Compound & Space group & Theory & Result \\
\hline
intermetallic Zr$_2$TiCo$_3$ & No. 74 & r2SCAN meta-GGA & Zr 4d orbital occupancy per atom 3.2; occupied Zr 4d band centre relative to E$_F$ -2.49 eV; Ti 3d orbital occupancy per atom 2.9; occupied Ti 3d band centre relative to E$_F$ -2.15 eV; Co 3d orbital occupancy per atom 7.8; occupied Co 3d band centre relative to E$_F$ -2.51 eV \\
RbMgVO4 & F-43m & r2SCAN meta-GGA & Rb 4p orbital occupancy per atom 6.0; rubidium 4p band centre (filled states only, valence band top at zero) -9.55 eV; V 3d orbital occupancy per atom 2.9; vanadium 3d band centre (filled states only, valence band top at zero) -2.87 eV; O 2p orbital occupancy per atom 5.1; oxygen 2p band centre (filled states only, valence band top at zero) -1.74 eV \\